DFT results

r2SCAN+rVV10 gives Ho2LaNa3Te6 (space group C2/m) an enthalpy of formation of -1.58 eV per atom.

When FeAs2 (Pnnm) is measured, the formation enthalpy is -44 kJ/mol (orthorhombic). BEEF-vdW predicts that löllingite (iron diarsenide) has an enthalpy of formation of -0.19 eV per atom.

r2SCAN meta-GGA gives Zr4Sb2AsP (space group P-3m1) an enthalpy of formation of -1.21 eV per atom.

r2SCAN+U gives NbFePbCaO6 (space group R3) an enthalpy of formation of -2.47 eV per atom.

r2SCAN+rVV10 gives AuCu4PO4 (space group I-4) an enthalpy of formation of -0.87 eV per atom.

r2SCAN+U gives Ti2Mn2BiSr3O12 (space group C2/m) an enthalpy of formation of -2.75 eV per atom.

DFT (PBEsol) predicts that Al3RuFe2 (space group P4/mmm) (remark: doubtful: it relaxed to a cell whose proportions differ from the given one's by over 8%) has an enthalpy of formation of -0.44 eV per atom.

r2SCAN meta-GGA gives RhMnCaAs2 (space group I-4m2) an enthalpy of formation of -0.80 eV per atom.

PET-OMat-S (machine-learned potential) gives Al4Y6CdMg (space group P4/mmm) (superlattice period 2 + 2) an enthalpy of formation of -0.37 eV per atom.

r2SCAN meta-GGA predicts that TiKS2 (space group R-3m) has an enthalpy of formation of -1.59 eV per atom.

r2SCAN meta-GGA gives IrRh4Nb5 (space group P4/mmm) an enthalpy of formation of -0.48 eV per atom.

r2SCAN+D4 gives Cd6Se3STe2 (space group C2) an enthalpy of formation of -0.68 eV per atom.

r2SCAN meta-GGA gives Ni2VSi3 (space group Ibam) an enthalpy of formation of -0.26 eV per atom.

r2SCAN+rVV10 predicts that ZnCu2SiSeS3 (space group P1) has an enthalpy of formation of -0.63 eV per atom.

r2SCAN meta-GGA gives AgMg2Ba (space group Cmcm) an enthalpy of formation of -0.19 eV per atom.

RPA@r2SCAN predicts that lead polonide (PbPo) (space group F-43m) has an enthalpy of formation of -0.02 eV per atom.